First-principles data

r²SCAN+rVV10 gives C22H28MnN6O10S2 (No. 2) a net magnetization of 0.088 T. DFT-r2SCAN gives Ta5WRu4 (No. 123) a net magnetization of 0.10 T and a Fermi-level spin polarization of 48 %. DFT-r2SCAN gives FeNi2Pd6 (Fmmm) a net magnetization of 0.67 T and a Fermi-level spin polarization of -60 %. r²SCAN+U+rVV10 gives K2CrCl4 (No. 139) a net magnetization of 0.25 T and a Fermi-level spin polarization of 100 %. DFT-r2SCAN predicts that Mn3FeRh12 (No. 123) has a net magnetization of 0.033 T and a Fermi-level spin polarization of -7 %. DFT-r2SCAN gives FrAm(SeO4)2 (No. 2) a net magnetization of 0.29 T. DFT-r2SCAN predicts that RbNa2(CO3)2 (C2/m) has a net magnetization of 0.072 T and a Fermi-level spin polarization of -100 %. r²SCAN+U predicts that CrSi4O10 (P-1) has a net magnetization of 0.10 T.